When YNiZn (space group Pnma) is calculated with DFT (PBE), the cell volume (Z = 4) is 215.6 Å³. We ran PET-MAD-S 1.6 (machine-learned potential) on AgPS3 (space group C2/m, no. 12) and found that its cell volume (Z = 4) is 442.3 Å³. When N2O7W (space group P-1, no. 2) is calculated with r2SCAN+rVV10, the cell volume (Z = 8) is 1046 Å³. We ran r2SCAN meta-GGA on CuV2 (space group P21/m, no. 11) and found that its cell volume is 76.68 Å³, its number of atoms in the cell is 6 and its volume per atom is 12.78 Å³. When PtSiTi (space group Pnma, no. 62) is calculated with DFT (PBE), the cell volume (Z = 4) is 179.8 Å³. We ran r2SCAN meta-GGA on GdSn2 (space group Cmcm, no. 63) and found that its cell volume (12 atoms) is 321.6 Å³. We ran r2SCAN meta-GGA on B2RuTb (space group Pnma, no. 62) and found that its cell volume is 199.7 Å³ and its number of atoms in the cell is 16. We ran PET-MAD-S 1.6+D3(BJ) (machine-learned potential) on I6MgSr2 (space group C2/m, no. 12) and found that its cell volume is 746.1 Å³, its number of formula units Z is 2 and its volume per atom is 41.45 Å³. When Ru5Al7Si (space group I4mm) is calculated with r2SCAN meta-GGA, the cell volume (Z = 2) is 348.4 Å³. When Nb3Ni9Ti2Zr (space group P1, no. 1) is calculated with DFT (PBEsol), the cell volume (Z = 1) is 197.0 Å³. We ran r2SCAN meta-GGA on L12 NbZn3 (space group Pm-3m, no. 221) and found that its cell volume is 59.36 Å³ and its number of atoms in the cell is 4. We ran r2SCAN meta-GGA on Ca2IrPd3Sb4 (space group P-4m2, no. 115) and found that its cell volume (10 atoms) is 223.3 Å³. When CuRu (space group P-6m2, no. 187) is calculated with PET-OMAD-S (machine-learned potential), the cell volume is 25.26 Å³ and the number of formula units Z is 1. When Ru2WZn (space group Fm-3m, no. 225) is calculated with DFT-LDA, the cell volume is 217.3 Å³ and the number of atoms in the cell is 16. We ran DFT (PBEsol) on MgPb2SSe2 (space group I4mm, no. 107) and found that its cell volume (12 atoms) is 301.7 Å³. We ran HSE06 hybrid DFT on Cs2In4KO4Rb (space group P1, no. 1) and found that its cell volume is 321.3 Å³ and its number of formula units Z is 1.